## CsSmSiS4 (P212121), Cs on Sm's site
HSE06 results
remark: 4f levels left out
(2−/1−) double acceptor level above the valence band: 1.11 eV
(2−/1−) double acceptor level below the conduction band: 2.71 eV

## In(101) on LiF(001)
r2SCAN+rVV10 with HSE06 band edges results
Schottky barrier height for electrons: 5.89 eV

## Mn3(P2O7)2 (P1)
HSE06 results
calculated direct band gap: 1.47 eV

## CaGeN₂(100) [I4̄2d]/TiS₃(101) [P2₁/m] interface
r2SCAN+rVV10 with HSE06 band edges results
valence band discontinuity ΔEv (positive if higher in CaGeN₂): -1.07 eV
conduction band discontinuity ΔEc (positive if higher in CaGeN₂): 1.85 eV

## MgZn₂WN₄ (I4̄2m)
PBEsol results
K0: 149 GPa

## NbF₄ (I4/mmm)
HSE06 results
calculated direct band gap: 2.65 eV

## Hf₂ZrC₃ (I4/mmm)
WC results
DOS within ~0.2 eV of EF: 0.141 states/eV per atom

## Lu₃(SeO₃)₄F (P6₃)
r2SCAN results
E_above_hull: 0.0 meV per atom
cohesive energy: 5.08 eV per atom
volumetric mass density: 5.82 g/cc

## MgCdO2 (R3m), interstitial Cd
r2SCAN with HSE06 band edges results
remark: further charges may be stable
(1+/2+) double donor level above the valence band: 2.04 eV
(1+/2+) double donor level below the conduction band: 0.14 eV

## Zr₅Al₂Sb (I4/mcm)
r2SCAN results
number of electrons outside the atoms per formula unit: 0.03

## Sr4TmO(BO3)3 (Cm), (010) surface
band alignment in G0W0 (on r2SCAN's bands) results
remark: from the mean of two faces 1.1 eV apart; a learned potential puts a cut that couldn't be used 0.37 J/m² lower; 4f levels left out
E_vac − E_VBM (G0W0, lowest-energy surface): 7.58 eV
G0W0 electron affinity of the most stable surface: 0.61 eV

## CdSSe (Se fraction 0.125)–Hg₀.₆₈₇₅Zn₀.₃₁₂₅S₀.₆₈₇₅Te₀.₃₁₂₅ heterointerface (substrate: InP(001))
HSE06 + spin-orbit coupling results
conduction band discontinuity ΔEc (positive if higher in Hg₀.₆₈₇₅Zn₀.₃₁₂₅S₀.₆₈₇₅Te₀.₃₁₂₅): -0.451 eV
calculated energy gap of CdS₀.₈₇₅Se₀.₁₂₅: 1.969 eV

## Y₄As₂Se₃ (C2/m)
r2SCAN+rVV10 results
mean atomic volume: 26.7 Å³ per atom

## Ca₃YSe₄ (Cmmm)
r2SCAN+rVV10 results
density of states at the Fermi level: 0.24 per eV per atom

## Cs₃Ag₂HP₄O₁₄ (P1̄)
r2SCAN shifted to the HSE06 gap results
calculated onset–gap separation (E_onset − E_gap): 0.00 eV
direct-transition absorption onset at α = 10 × 10⁴ cm⁻¹: 2.41 eV
direct contribution to the absorption coefficient at 589 nm: 0.00 per μm
ideal solar cell efficiency for a 0.5 μm thick absorber with direct absorption only: 11.2 %

## Ti₅Nb₅Mo₂ (C2/m)
r2SCAN results
plasma energy ħω_p: 2.73 eV
√⟨v_F²⟩: 1.99 ×10⁵ m/s
ρ·λ: 14.8 ×10⁻¹⁶ Ω m²
min. plasma freq.: 2.41 eV
largest principal plasma frequency: 3.13 eV
resistivity scaling figure of merit ρλ for the best axis: 12.5 ×10⁻¹⁶ Ω m²

## La₃PdO (Pnma)
r2SCAN results
density of states at the Fermi level: 0.74 per eV per atom

## GeO₂(110) [P4₂/mnm]/ZrS₂(0001) [P3̄m1] interface
r2SCAN+rVV10 with HSE06 band edges results
valence band discontinuity ΔEv (positive if higher in GeO₂): -2.58 eV
conduction band discontinuity ΔEc (positive if higher in GeO₂): -0.503 eV

## WMo3S6Te2 (P3m1), +1.2% biaxial strain in the (0001) plane
r2SCAN+rVV10 results
calculated lowest direct bandgap: 1.247 eV

## ScPt₃Al₂ (P4/mmm)
PET-MAD-S 1.6 (machine-learned potential) results
lowest optical-branch frequency at the BZ center (negative for an imaginary mode): 59.89 1/cm

## Sc₄GaSnN (Cmcm)
r2SCAN results
volume-normalised absorption cross-section of a small spherical particle in water over 400–700 nm: 16 μm²/μm³
volume-normalised absorption cross-section of a small spherical particle in water over 700–1350 nm: 4.4 μm²/μm³

## non-crystalline Al₂O₃-SiO₂-K₂O (molar ratio 38:54:8)
r2SCAN results
remark: a learned potential made the glass
static relative permittivity: 5.77

## C₁₇H₁₅BrO₂S (P1̄)
r2SCAN+rVV10 results
E_above_hull: 201 meV per atom
cohesive energy: 4.99 eV per atom
volumetric mass density: 1.70 g/cc

## Y₂ZnSe₄ spinel
r2SCAN+rVV10 results
mean atomic volume: 26.5 Å³ per atom

## ordered In₀.₂Al₀.₈As₀.₄Sb₀.₆ (Cm)
optB88-vdW results
conduction-band effective mass: 0.08 m_e

## ScMgPdAu (F4̄3m)
r2SCAN results
450 nm reflectance: 39 %
550 nm reflectance: 45 %
633 nm reflectance: 66 %
650 nm reflectance: 70 %

## Au(001) on Sr-terminated SrVO₃(001)
r2SCAN+rVV10 results
work of separation W_sep: 1.32 J/m²
work of adhesion Wad (at most 2γ_metal): 1.32 J/m²
angle of contact: 93 degrees
equilibrium interfacial distance d0: 2.98 Å

## β-Sr₂SiO₄
a learned potential, at 300 K with vibrations, on a structure that the potential relaxed and DFT didn't results
vibrationally corrected equilibrium volume at 300 K (machine learning interatomic potential): 13.96 Å³ per atom

## BaLaAgSe₃ (Cmcm)
r2SCAN+rVV10 results
E_above_hull: 0.0 meV per atom
cohesive energy: 4.82 eV per atom
volumetric mass density: 6.01 g/cc

## Ag2CuAl3 (P-3m1)
r2SCAN results
DOS within ~0.2 eV of EF: 0.345 states/eV per atom
isotropically averaged Drude plasma energy: 6.932 eV
basal-plane Drude plasma energy ħω_p: 7.036 eV
ħω_p,c: 6.719 eV
direction-averaged ρλ: 9.929 10⁻¹⁶ Ω m²
ρλ figure of merit for basal-plane transport: 9.636 10⁻¹⁶ Ω m²

## Sc4PdZnGa2, (11-20) film, about 9 Å thick ({110} on the underlying cubic axes), with In for the outermost Ga
HSE12s results
workfunction: 3.82 eV

## ThRhGa (P-62m), dilute As solute
r2SCAN results
remark: it replaces Ga; with a chemical potential of -0.87 eV for the replaced atom
heat of solution with respect to the pure elemental solute: -1.45 eV